DFT results

PET-OMat-S (machine-learned potential) gives AuScO2 (P6_3/mmc, No. 194) (+1% biaxial strain in the (0001) plane) a V/N of 14 Å³ per atom.